Computed values

Y6ScSe8 in Fm-3m; r2SCAN+rVV10; reflectance at 450 nm 9 %; reflectance at 550 nm 11 %; reflectance at 633 nm 26 %; reflectance at 650 nm 33 %
Y6PtZn5 in Cmmm; r2SCAN; reflectance at 450 nm 45 %; reflectance at 550 nm 48 %; reflectance at 633 nm 49 %; reflectance at 650 nm 49 %
Bi3O5 in C2/m, #12; r2SCAN; reflectance at 450 nm 20 %; reflectance at 550 nm 17 %; reflectance at 633 nm 16 %; reflectance at 650 nm 15 %
Er4Rh7Ge6 in Im-3m, #229; r2SCAN; reflectance at 450 nm 45 %; reflectance at 550 nm 57 %; reflectance at 633 nm 56 %; reflectance at 650 nm 55 %
La6Ge2PS3 in C2/m, #12; r2SCAN+rVV10; reflectance at 450 nm 31 %; reflectance at 550 nm 27 %; reflectance at 633 nm 29 %; reflectance at 650 nm 29 %
RaAs3 in C2/m; r2SCAN+rVV10; reflectance at 450 nm 36 %; reflectance at 550 nm 39 %; reflectance at 633 nm 36 %; reflectance at 650 nm 36 %
Y3MgO in Pm-3m, #221; r2SCAN; reflectance at 450 nm 52 %; reflectance at 550 nm 55 %; reflectance at 633 nm 46 %; reflectance at 650 nm 46 %
In2AsSe in R-3m, #166; r2SCAN; reflectance at 450 nm 51 %; reflectance at 550 nm 40 %; reflectance at 633 nm 30 %; reflectance at 650 nm 29 %
VMn2Rh in P4/mmm, #123; r2SCAN; reflectance at 450 nm 53 %; reflectance at 550 nm 50 %; reflectance at 633 nm 49 %; reflectance at 650 nm 50 %
SrMgIn in C2/m, #12; r2SCAN; reflectance at 450 nm 60 %; reflectance at 550 nm 58 %; reflectance at 633 nm 61 %; reflectance at 650 nm 61 %
AgZn5Al in C2/c, #15; r2SCAN; reflectance at 450 nm 77 %; reflectance at 550 nm 75 %; reflectance at 633 nm 74 %; reflectance at 650 nm 73 %
Ca2YAg2 in P4/mbm; r2SCAN; reflectance at 450 nm 64 %; reflectance at 550 nm 62 %; reflectance at 633 nm 66 %; reflectance at 650 nm 66 %
HfRhZn3 in P21/m; r2SCAN; reflectance at 450 nm 52 %; reflectance at 550 nm 54 %; reflectance at 633 nm 58 %; reflectance at 650 nm 58 %
GdMgZn2 in Fm-3m, #225; r2SCAN; reflectance at 450 nm 49 %; reflectance at 550 nm 56 %; reflectance at 633 nm 54 %; reflectance at 650 nm 52 %
EuAcS2 in P4/mmm, #123; r2SCAN+rVV10; reflectance at 450 nm 6 %; reflectance at 550 nm 14 %; reflectance at 633 nm 47 %; reflectance at 650 nm 52 %
Mn2Si in P-62m, #189; r2SCAN; reflectance at 450 nm 49 %; reflectance at 550 nm 52 %; reflectance at 633 nm 55 %; reflectance at 650 nm 55 %
Sr3Au6Sn2Si in P-3m1, #164; r2SCAN; reflectance at 450 nm 56 %; reflectance at 550 nm 46 %; reflectance at 633 nm 52 %; reflectance at 650 nm 53 %
Mg4NiRh in I422; r2SCAN; reflectance at 450 nm 49 %; reflectance at 550 nm 52 %; reflectance at 633 nm 55 %; reflectance at 650 nm 56 %
Sr2PdAuAs2 in P-6m2; r2SCAN; reflectance at 450 nm 41 %; reflectance at 550 nm 40 %; reflectance at 633 nm 30 %; reflectance at 650 nm 28 %
ZnZr6N4 in Cmcm, #63; r2SCAN; reflectance at 450 nm 51 %; reflectance at 550 nm 54 %; reflectance at 633 nm 57 %; reflectance at 650 nm 58 %
Ti2NbBi in P4/mmm, #123; r2SCAN; reflectance at 450 nm 52 %; reflectance at 550 nm 55 %; reflectance at 633 nm 53 %; reflectance at 650 nm 54 %
LaRuGe2 in Pnma, #62; r2SCAN; reflectance at 450 nm 45 %; reflectance at 550 nm 47 %; reflectance at 633 nm 51 %; reflectance at 650 nm 51 %
Sc3Pd2CuIn3 in P-62m, #189; r2SCAN; reflectance at 450 nm 44 %; reflectance at 550 nm 56 %; reflectance at 633 nm 60 %; reflectance at 650 nm 59 %
Ca2AuZn2 in C2/m, #12; r2SCAN; reflectance at 450 nm 58 %; reflectance at 550 nm 64 %; reflectance at 633 nm 69 %; reflectance at 650 nm 69 %
La2Y2In in R-3m, #166; r2SCAN; reflectance at 450 nm 64 %; reflectance at 550 nm 64 %; reflectance at 633 nm 64 %; reflectance at 650 nm 63 %
Ac3GeSe2 in Immm; r2SCAN+rVV10; reflectance at 450 nm 26 %; reflectance at 550 nm 25 %; reflectance at 633 nm 26 %; reflectance at 650 nm 26 %
ThCr2Si2-type TlCo2S2; r2SCAN; reflectance at 450 nm 30 %; reflectance at 550 nm 43 %; reflectance at 633 nm 40 %; reflectance at 650 nm 38 %
ZrCoBN in P4/nmm, #129; r2SCAN; reflectance at 450 nm 48 %; reflectance at 550 nm 45 %; reflectance at 633 nm 47 %; reflectance at 650 nm 46 %
YZr2Ru in Immm, #71; r2SCAN; reflectance at 450 nm 53 %; reflectance at 550 nm 54 %; reflectance at 633 nm 55 %; reflectance at 650 nm 55 %
Pd12GaSb3 in P4/mmm, #123; r2SCAN; reflectance at 450 nm 63 %; reflectance at 550 nm 66 %; reflectance at 633 nm 64 %; reflectance at 650 nm 64 %
MoZn2 in Fd-3m; r2SCAN; reflectance at 450 nm 60 %; reflectance at 550 nm 58 %; reflectance at 633 nm 54 %; reflectance at 650 nm 55 %
Zr3Al in Pm-3n, #223; r2SCAN; reflectance at 450 nm 64 %; reflectance at 550 nm 59 %; reflectance at 633 nm 64 %; reflectance at 650 nm 63 %